Calculated properties

When Cr2PdC (R3m) is calculated with r²SCAN, the E_hull is 86 meV atom⁻¹, the cohesion energy is 4.66 eV per atom, the total density of states (TDOS) at E_F is 0.57 per eV per atom, the bare electronic specific heat coefficient γ is 5.36 mJ/(mol K²) and the crystallographic density D_x is 7.70 g/cm3.

We ran r²SCAN on Ca2 Pd17 (R-3m) and found that its E_hull is 33 meV atom⁻¹, its cohesion energy is 4.10 eV per atom, its total density of states (TDOS) at E_F is 1.14 per eV per atom, its bare electronic specific heat coefficient γ is 51.1 mJ/(mol K²) and its crystallographic density D_x is 9.82 g/cm3.

We ran r²SCAN on Ca1 Cu2 La2 Si4 Zn2 (Immm) and found that its E_hull is 47 meV atom⁻¹, its cohesion energy is 4.15 eV per atom, its total density of states (TDOS) at E_F is 0.36 per eV per atom, its bare electronic specific heat coefficient γ is 9.2 mJ/(mol K²) and its crystallographic density D_x is 5.28 g/cm3.

When amorphous Ca0.4Si0.38Al0.22O1.49 is calculated with r2SCAN+rVV10 (remark: a learned potential made the glass), the S_vib at T = 300 K is 2.02 k_B per atom and the phonon zero-point energy is 85.8 meV atom⁻¹.

When aragonite-type PbCO3 is calculated with r²SCAN, the entropy of lattice vibrations at 50 K is 20.0 J/(mol K), the entropy of lattice vibrations at 100 K is 50.5 J/(mol K), the entropy of lattice vibrations at 200 K is 94.5 J/(mol K), the entropy of lattice vibrations at 298 K is 126.0 J/(mol K), the entropy of lattice vibrations at 600 K is 192.0 J/(mol K) and the entropy of lattice vibrations at 1000 K is 249.0 J/(mol K). As measured, it has a standard entropy of 131 J/(mol K) (orthorhombic, 298 K).

We ran r²SCAN on B2 NpAs and found that its E_hull is 357 meV atom⁻¹, its cohesion energy is 4.64 eV per atom, its total density of states (TDOS) at E_F is 0.89 per eV per atom, its bare electronic specific heat coefficient γ is 4.22 mJ/(mol K²), its crystallographic density D_x is 11.27 g/cm3 and its E_form (SOC) is -0.977 eV per atom.

When Co4 Ga1 Ru3 (P4/mmm) (using the Fe3Co4Ga cell parameters) is calculated with PBEsol+DMFT, the electronic specific-heat coefficient γ is 82.08 mJ/(mol K²).

When As1 Hf9 Mo4 (P63/mmc) is calculated with r²SCAN, the E_hull is 0.0 meV atom⁻¹, the cohesion energy is 6.19 eV per atom, the total density of states (TDOS) at E_F is 0.53 per eV per atom, the bare electronic specific heat coefficient γ is 17.4 mJ/(mol K²), the crystallographic density D_x is 12.2 g/cm3 and the E_form (SOC) is -0.289 eV per atom.

When C12H8FeMoN2O4 (P21/m) is calculated with r2SCAN+rVV10, the entropy of lattice vibrations at 50 K is 36 J/(mol K), the entropy of lattice vibrations at 100 K is 98 J/(mol K), the entropy of lattice vibrations at 200 K is 216 J/(mol K), the entropy of lattice vibrations at 298 K is 316 J/(mol K), the entropy of lattice vibrations at 600 K is 585 J/(mol K) and the entropy of lattice vibrations at 1000 K is 854 J/(mol K).

We ran PBEsol+DMFT on Al2 Ti3 Zn1 (P4/mmm) and found that its electronic specific-heat coefficient γ is 18.162 mJ/(mol K²).

We ran PET-MAD, harmonic, at constant volume, on a structure that the potential relaxed and DFT didn't on Zn3InN3 (P-4m2) and found that its lattice specific heat C_v at 298 K (harmonic phonons, ML potential) is 142.1 J/(mol K).

We ran r²SCAN on CuAu-ordered GaAlAs2 (P-4m2) and found that its 300 K volume is 22.97 Å^3/atom, its ρ(300 K) is 4.46 g/cm3, its B_static is 74 GPa, its bulk modulus of elasticity at 0 K is 73 GPa, its bulk modulus of elasticity at 300 K is 72 GPa and its C_p(300 K) is 90.8 J/(mol K).

We ran PBEsol+DMFT on Co1 Mn3 (P63/mmc) and found that its electronic specific-heat coefficient γ is 19.756 mJ/(mol K²).

When Ga1 Ir2 (Pm) is calculated with r2SCAN, harmonic, the upper-to-lower edge frequency ratio of the lowest phonon band gap (r2SCAN, 1 if no gap) is 1, the ZPVE (r²SCAN) is 27.3 meV atom⁻¹ and the r2SCAN vibrational entropy at 298 K is 108.3 J/(mol K).

When Au1 In4 Pd1 Sr2 (Amm2) is calculated with r²SCAN, the E_hull is 4 meV atom⁻¹, the cohesion energy is 3.25 eV per atom, the total density of states (TDOS) at E_F is 0.38 per eV per atom, the bare electronic specific heat coefficient γ is 7.12 mJ/(mol K²), the crystallographic density D_x is 7.71 g/cm3 and the E_form (SOC) is -0.673 eV per atom.

We ran r²SCAN on Cu1 O2 Rb3 (P21/c) and found that its entropy of lattice vibrations at 50 K is 41.4 J/(mol K), its entropy of lattice vibrations at 100 K is 100.8 J/(mol K), its entropy of lattice vibrations at 200 K is 181.8 J/(mol K), its entropy of lattice vibrations at 298 K is 235.2 J/(mol K), its entropy of lattice vibrations at 600 K is 334.8 J/(mol K) and its entropy of lattice vibrations at 1000 K is 409.8 J/(mol K).

We ran r²SCAN on Ag3 Ga7 Zn1 (C2/m) and found that its E_hull is 123 meV atom⁻¹, its cohesion energy is 2.62 eV per atom, its total density of states (TDOS) at E_F is 0.31 per eV per atom, its bare electronic specific heat coefficient γ is 8.1 mJ/(mol K²) and its crystallographic density D_x is 7.21 g/cm3.

We ran PBEsol+DMFT on the (11-20) surface of CoNiCu2 (R-3m) (3.7 Å film) and found that its electronic specific-heat coefficient γ is 97.76 mJ/(mol K²).

When N1 Ta1 Ti1 (P3m1) is calculated with r²SCAN, the E_hull is 42 meV atom⁻¹, the cohesion energy is 7.08 eV per atom, the total density of states (TDOS) at E_F is 0.26 per eV per atom, the bare electronic specific heat coefficient γ is 1.80 mJ/(mol K²), the crystallographic density D_x is 10.52 g/cm3 and the E_form (SOC) is -1.267 eV per atom.

When Hf1 Ir2 La1 Zr1 (I-4m2) is calculated with r²SCAN, the E_hull is 1 meV atom⁻¹, the cohesion energy is 6.93 eV per atom, the total density of states (TDOS) at E_F is 0.75 per eV per atom, the bare electronic specific heat coefficient γ is 8.80 mJ/(mol K²), the crystallographic density D_x is 11.64 g/cm3 and the E_form (SOC) is -0.882 eV per atom.

When Ag5 Ba2 In4 (Fmmm) is calculated with r²SCAN, the E_hull is 68 meV atom⁻¹, the cohesion energy is 2.84 eV per atom, the total density of states (TDOS) at E_F is 0.42 per eV per atom, the bare electronic specific heat coefficient γ is 10.9 mJ/(mol K²) and the crystallographic density D_x is 7.28 g/cm3.

When Ca2Au3InGe4 (P-4m2) is calculated with r²SCAN, the E_hull is 96 meV atom⁻¹, the cohesion energy is 3.67 eV per atom, the total density of states (TDOS) at E_F is 0.23 per eV per atom, the bare electronic specific heat coefficient γ is 5.5 mJ/(mol K²), the crystallographic density D_x is 8.47 g/cm3 and the E_form (SOC) is -0.447 eV per atom.

When Co1 Mg14 O16 V1 (P4/mmm) is calculated with r2SCAN+U, the Cv (T = 50 K) is 19 J/(mol K), the Cv (T = 100 K) is 141 J/(mol K), the Cv (T = 200 K) is 438 J/(mol K), the Cv (T = 298 K) is 595 J/(mol K), the Cv (T = 600 K) is 739 J/(mol K) and the Cv (T = 1000 K) is 774 J/(mol K).

When amorphous Sb52Sn12Te36 is calculated with r2SCAN+rVV10 (remark: a learned potential made the glass), the S_vib at T = 300 K is 6.04 k_B per atom and the phonon zero-point energy is 16.8 meV atom⁻¹.

When ordered Zr0.5Ti0.5N (C2/m) is calculated with PBEsol+DMFT, the electronic specific-heat coefficient γ is 2.054 mJ/(mol K²).

We ran r²SCAN on ScMg3Pt4 (Pmma) and found that its E_hull is 7 meV atom⁻¹, its cohesion energy is 5.00 eV per atom, its total density of states (TDOS) at E_F is 0.31 per eV per atom, its bare electronic specific heat coefficient γ is 5.84 mJ/(mol K²), its crystallographic density D_x is 11.6 g/cm3 and its E_form (SOC) is -0.980 eV per atom.

When a thin (010)-oriented layer of Ni2 Pt1 (about 11 Å thick, with palladium in place of the outermost nickel) is calculated with PBEsol+DMFT, the electronic specific-heat coefficient γ is 25.896 mJ/(mol K²).

We ran r²SCAN on Co2 Cu1 Se4 (C2/m) and found that its E_hull is 97 meV atom⁻¹, its cohesion energy is 3.62 eV per atom, its total density of states (TDOS) at E_F is 0.41 per eV per atom, its bare electronic specific heat coefficient γ is 6.72 mJ/(mol K²) and its crystallographic density D_x is 6.89 g/cm3.

We ran r2SCAN+U on BaCe2O4 (Pnma) and found that its entropy of lattice vibrations at 50 K is 19.6 J/(mol K), its entropy of lattice vibrations at 100 K is 62.3 J/(mol K), its entropy of lattice vibrations at 200 K is 140.7 J/(mol K), its entropy of lattice vibrations at 298 K is 198.8 J/(mol K), its entropy of lattice vibrations at 600 K is 313.6 J/(mol K) and its entropy of lattice vibrations at 1000 K is 400.4 J/(mol K).

When antiperovskite Ca3SnO (Pm-3m) is calculated with PBEsol, the softest optical mode frequency at q = 0 (negative if unstable) is 119.9 cm⁻¹, the directionally averaged linear coefficient of thermal expansion (CTE) at 300 K is 14.55 ×10⁻⁶ K⁻¹, the thermodynamic Grüneisen parameter γ_th at 300 K is 1.502, the Cp (300 K) is 117.15 J/(mol K) and the entropy at 298.15 K is 153.55 J/(mol K).

We ran r²SCAN on Fe1 Ge1 Ru1 Ta1 (F-43m) and found that its E_hull is 102 meV atom⁻¹, its cohesion energy is 5.94 eV per atom, its total density of states (TDOS) at E_F is 0.30 per eV per atom, its bare electronic specific heat coefficient γ is 2.80 mJ/(mol K²), its crystallographic density D_x is 12.15 g/cm3 and its E_form (SOC) is -0.247 eV per atom.

When As1 Au1 Pd4 (C2/m) is calculated with r²SCAN, the E_hull is 39 meV atom⁻¹, the cohesion energy is 4.03 eV per atom, the total density of states (TDOS) at E_F is 0.38 per eV per atom, the bare electronic specific heat coefficient γ is 5.40 mJ/(mol K²), the crystallographic density D_x is 12.32 g/cm3 and the E_form (SOC) is -0.242 eV per atom.